Formula	Space group	Case	Functional	Electronic specific heat coefficient [mJ/(mol K²)]
Y2Cr2C3 (yttrium chromium carbide)	C2/m	(010)-oriented surface, 5.0 Å thick	PBEsol+DMFT	10.990